{"compound": "edgarbaileyite (Hg6Si2O7)", "method": "HSE06", "calculated band gap [eV]": 2.4}
{"compound": "cubic Fe8Rh7Ag", "space_group": "Pm-3m, no. 221", "system": "double counting: fixed, bands: r2scan, kelvin: 600", "method": "r2SCAN+DMFT at 600 K with a fixed double counting, paramagnetic", "paramagnet's gap by DMFT [eV]": 0.0, "paramagnet's largest lasting local moment along one axis by DMFT [μB]": 2.78, "largest instantaneous local moment along one axis by DMFT [μB]": 2.95}
{"compound": "P63/mmc Pm(0001) on Fm-3m SrO(100)", "method": "r2SCAN+rVV10", "remark": "this method failed a lab check: work of separation", "work of separation [J/m²]": 0.859}
{"compound": "monoclinic AgZnBi", "space_group": "C2/m, no. 12", "system": "Ag(Bi)[0], 24 atoms per supercell, pure elements as reference", "method": "PBEsol", "remark": "doubtful: a reported test of magnetic order or of stability may not show what is said of it", "defect formation energy [eV]": 0.5}
{"compound": "orthorhombic HfPtGa2", "space_group": "Cmcm, no. 63", "method": "r2SCAN", "unscreened plasma energy of free electrons [eV]": 4.13, "least unscreened plasma energy over polarisations [eV]": 3.79, "lowest plasmon [eV]": 16.99, "sunlight absorbed by an opaque piece [%]": 46, "daylight through a 10 nm film [%]": 22, "width of hyperbolic range [eV]": 0.00}
{"compound": "orthorhombic Mo2CoB2", "space_group": "Immm, no. 71", "method": "r2SCAN", "highest phonon frequency [cm-1]": 676, "mean phonon frequency [cm-1]": 355, "Debye temperature of the mean phonon frequency [K]": 682, "widest phonon gap [cm-1]": 150, "zero point energy [meV/atom]": 66.1, "isochoric specific heat at 298 K [J/(g K)]": 0.353}
{"compound": "Na2LiAlP2", "space_group": "Cmce", "method": "r2SCAN", "electron mass (along a) [m_e]": 0.54, "electron mass (along c) [m_e]": 0.57, "electron mass (along b) [m_e]": 0.88}
{"compound": "rhombohedral FeCrO3", "space_group": "R-3, no. 148", "method": "r2SCAN+U", "elastic constant (C11) [GPa]": 376, "elastic constant (C12) [GPa]": 172, "elastic constant (C13) [GPa]": 148, "elastic constant (C33) [GPa]": 322, "elastic constant (C44) [GPa]": 106, "elastic constant (C14) [GPa]": 6.6}
{"compound": "trigonal ordered Ga0.5Al0.5As0.5Sb0.5", "space_group": "P3m1, no. 156", "method": "LDA", "lowest optical phonon at the zone centre (negative if imaginary) [cm⁻¹]": 49.29}
{"compound": "hexagonal ordered WSe0.5S1.5", "space_group": "P-6m2, no. 187", "system": "for T = 600 K", "method": "r2SCAN+rVV10", "median free path (heat carriers) [nm]": 150, "median speed (heat carriers) [km/s]": 2.8, "median lifetime (heat carriers) [ps]": 33}
{"compound": "BaCaZn2Pb2", "space_group": "P-3m1", "method": "PBEsol", "remark": "without LO-TO splitting", "top optical phonon [cm⁻¹]": 186}
{"compound": "M-dysprosium orthoniobate", "method": "r2SCAN", "distance to the next valence band [eV]": 0.10}
{"compound": "BaMn(AsO4)2", "space_group": "C2/m", "system": "at 300 K", "method": "r2SCAN+U", "median free path (heat carriers) [nm]": 3.2, "median speed (heat carriers) [km/s]": 2.4, "median lifetime (heat carriers) [ps]": 1.4}
{"compound": "PtSnO", "space_group": "R-3m", "method": "r2SCAN+rVV10", "density [g/cm³]": 9.49, "cohesive energy [eV/atom]": 4.84}
{"compound": "HfTi3O8", "space_group": "P-1", "system": "O vacancy, site 2i at 0.42 0.63 0.65, in the growth that favours it most", "method": "r2SCAN with HSE06 band edges", "remark": "further charges may be stable", "formation energy with Fermi level at valence band top (charge +2) [eV]": -5.21, "formation energy with Fermi level at valence band top (charge +1) [eV]": -2.06}
{"compound": "amorphous HfAl2O5", "system": "interstitial Co, mean over sites", "method": "HSE06", "remark": "this method failed its lab check; a learned potential made the glass; only 3 of 6 sites gave a value", "effective correlation energy U (charge +3) [eV]": 1.39}
{"compound": "Y2Rh4Pt2B", "space_group": "I4/mmm", "method": "r2SCAN", "nearest neighbours (Rh–B) [Å]": 2.11, "nearest neighbours (Pt–B) [Å]": 2.12, "nearest neighbours (Y–Rh) [Å]": 2.90}
{"compound": "rhombohedral LaTlSe2", "space_group": "R-3m, no. 166", "method": "r2SCAN", "energy of formation [eV per atom]": -1.7}
{"compound": "Ti3Ta2C4", "space_group": "C2/m", "system": "Nb substituting for Ta, 1 in 6", "method": "r2SCAN-L", "density of states within about 0.4 eV of the Fermi level [states/eV per atom]": 0.342}
{"compound": "tetragonal CuIn3Sb2Te2", "space_group": "P-4m2, no. 115", "method": "r2SCAN + SOC", "remark": "The undoped crystal's own electrons and holes change the coefficient by 10 μV/K or more up to 10¹⁹ per cm³ at 300 K, up to 10¹⁹ at 600 K and up to 10²⁰ at 900 K, and the second set's often at heavier doping and lower temperature too. Those values, of which some even have their sign reversed, hang on the gap, and on giving electrons and holes the same relaxation time. r2SCAN usually makes a gap too narrow", "undoped Seebeck coefficient (a, 600 K) [μV/K]": -82, "undoped Seebeck coefficient (a, 900 K) [μV/K]": -111, "undoped Seebeck coefficient (c, 600 K) [μV/K]": -78, "undoped Seebeck coefficient (c, 900 K) [μV/K]": -104}
{"compound": "tetragonal Hf4NbC5", "space_group": "I4/m, no. 87", "method": "r2SCAN", "electrons per atom (filled shells, Hf 5d)": 2.8, "electrons per atom (filled shells, Nb 4d)": 3.7, "electrons per atom (filled shells, C 2p)": 3.3, "band centre from the Fermi level (filled shells, C 2p) [eV]": -3.45}
{"compound": "monoclinic Ba2LaWO6", "space_group": "C2/m, no. 12", "method": "HSE06", "calculated least direct gap [eV]": 1.13}
{"compound": "tetragonal BaTeSe2", "space_group": "P4mm, no. 99", "method": "PET-OMat-S (machine-learned potential)", "elastic constant C44 [GPa]": 7.70, "Poisson's ratio (Hill average)": 0.339, "longitudinal speed of sound in a polycrystal [km/s]": 3.174, "transverse speed of sound in a polycrystal [km/s]": 1.566, "elastic Debye temperature [K]": 163.9}
{"compound": "orthorhombic digallium pentatelluride (Ga2Te5)", "space_group": "Cmc2_1, no. 36", "system": "F(Te), Wyckoff position 4a (0, 0.14, 0.57)", "method": "r2SCAN+rVV10 with HSE06 band edges", "transition level above valence band (+1/-1) [eV]": 0.73, "transition level below conduction band (+1/-1) [eV]": 0.51}
{"compound": "CuCoO2 delafossite", "method": "r2SCAN", "net moment [μB per atom]": 0.0}
{"compound": "rhombohedral HgSnAsSb", "space_group": "R3m, no. 160", "method": "PBEsol", "bulk modulus [GPa]": 45}
{"compound": "trigonal KHgTlCl6", "space_group": "P312, no. 149", "method": "HSE06", "density [g/cm³]": 3.860, "mean distance to the nearest neighbour [Å]": 2.678, "lattice constant a [Å]": 6.869, "lattice constant c [Å]": 6.915, "mean distance from the K site to its 6 nearest neighbours [Å]": 3.206}
{"compound": "monoclinic Nb2V3W2", "space_group": "C2/m, no. 12", "method": "r2SCAN", "absorption of a small sphere in water (400 to 700 nm) [μm²/μm³]": 12, "absorption of a small sphere in water (700 to 1350 nm) [μm²/μm³]": 4.1}
{"compound": "rhombohedral Cs4TlCe3Se8", "space_group": "R-3m, no. 166", "method": "r2SCAN+rVV10", "net moment [μB per atom]": 0.1}
{"compound": "tetragonal CrRu5Si4(110) surface", "space_group": "P4/mmm, no. 123", "system": "slab thickness = 8.2 Å", "method": "PBEsol", "remark": "not the ground state", "density of states within about 0.2 eV of the Fermi level [states/eV per atom]": 0.559, "spin polarisation near the Fermi level [%]": 23.85, "largest spin moment on one atom [μB]": 2.278}
{"compound": "orthorhombic ordered In0.25Al0.75P", "space_group": "Amm2, no. 38", "system": "(100) in-plane biaxial strain of -2%", "method": "PBEsol", "longest distance from P to its first shell of neighbours [Å]": 2.486, "strain normal to the (100) plane [%]": 1.477}
{"compound": "monoclinic BiMgO(PO4)", "space_group": "P2_1/c, no. 14", "method": "r2SCAN shifted to the HSE06 gap", "refractive index at long wavelengths": 1.87, "electronic permittivity": 3.50, "refractive index at 589 nm": 1.90, "birefringence at long wavelengths": 0.049, "birefringence at 589 nm": 0.052, "Abbe number": 37}